First-principles data

When a (100)-oriented Sc8RhPd2 surface (No. 12) (terminated by Sc over Pd, Sc and Sc) is calculated with r²SCAN, the outward shift δz of outer Sc atoms with respect to mid-slab is 0.02 Å.
When Ni3In (Pm-3m) (+2% uniaxial strain along [110]) is calculated with GGA-PBEsol (remark: without LO-TO splitting), the highest phonon wavenumber at q = 0 (without LO–TO splitting) is 256 cm-1.
When C10CdMn2O10 (P-1) is calculated with rVV10, the bulk modulus K is 13 GPa.
We ran r2SCAN+rVV10 on AgMg2GaTe4 (I-42m) and found that its hydrostatic charge constant (dh) is 0.0 pC/N, its largest shear piezoelectric strain constant is 5.4 pC/N, its largest squared coupling factor of the thickness-shear mode is 0.7 % and its thin-film sensor figure of merit (FOM) under substrate clamping is 1.4 GV/m.
When MgIn2Te4 (No. 111) is calculated with PET-OMat-S (machine-learned potential), the V/N is 36.9 Å^3/atom.
When Cr4SiSe8 (F-43m) is calculated with r2SCAN and PBEsol+U, the total (electronic + ionic) dielectric constant is 15.3.
We ran r2SCAN+U and HSE06 on ZnMnSn2O6 (No. 146) and found that its maximum longitudinal piezoelectric modulus e is 0.57 C/m², its longitudinal piezoelectric d constant maximised over direction is 3.1 pC/N, its highest shear-mode piezoelectric charge coefficient is 5.5 pC/N, its magnitude of the hydrostatic piezoelectric coefficient dh is 3.1 pC/N, its maximum longitudinal piezoelectric voltage coefficient is 26.4 mV m/N and its largest squared thickness coupling factor is 1.1 %.
We ran r2SCAN+rVV10 on C13H13FN2O3 (P-1) and found that its m*_DOS (electrons) is 11 m₀, its NC (300 K) is 9.6e+20 per cm³, its energy separation to the next conduction band is 0.01 eV, its valence-band hole effective mass is 7.6 m₀, its hole DOS effective mass is 5.7 m₀ and its Nv at 300 K is 3.4e+20 per cm³.
We ran r2SCAN with HSE06 band edges on a Dy-on-In substitution in orthorhombic In2O5Ra2 (Ima2) (Wyckoff position 4a (0, 0, 0.5)) (remark: Its formation energy is below zero at every Fermi level, so either the crystal takes up this defect in bulk, or a competing phase that would limit it isn't listed; 4f levels left out) and found that its (+/0) thermodynamic transition level above the valence band edge is 0.13 eV and its (+/0) thermodynamic transition level below the conduction band edge is 1.76 eV.
We ran r2SCAN+rVV10 on C11H12O2S2 (P21) and found that its E_hull is 233 meV/atom, its E_coh per atom is 4.72 eV/atom and its D_calc is 1.50 g/cm³.
We ran r2SCAN+rVV10 on Cs2NbAtBr5 (No. 42) and found that its shortest Nb–Br bond length is 2.55 Å, its shortest Nb–At bond length is 2.92 Å and its shortest Cs–Br bond length is 3.82 Å.
When F on Se's site in β-Ga2Se3 (Cc) (site 4a at 0.13 0.41 0.36) is calculated with DD-RSH-CAM, the (+/-) thermodynamic transition level above the valence band edge is 1.78 eV and the (+/-) thermodynamic transition level below the conduction band edge is 0.74 eV.